La2NiGa10 in I4/mmm, (101) surface, ending in La over Ga
functional: r2SCAN
vacuum work function: 3.07 eV

Y3Co2Sn3 in C2/m, (010) surface, 6.5 Å film
functional: HSE12s
vacuum work function: 4.18 eV

CoZn13 in #12, (100) facet, Zn-terminated, with 2 Zn beneath
functional: r2SCAN
vacuum work function: 4.30 eV

CoAl2TeO8 in #65, (100) facet, 9.2 Å thick
functional: PBEsol
remark: doubtful
vacuum work function: 7.30 eV